First-principles data

formula & symmetry & method & calculated height of the onset of absorption above the band gap [eV] & birefringence at 589 nm & refractive index at 589 nm \\
\hline
Ba$_{6}$PdTi$_{2}$O$_{11}$ & No. 71 & an independent-particle absorption spectrum (r²SCAN+rVV10, shifted to HSE06's gap) & 0.54 & 0.104 & 2.20 \\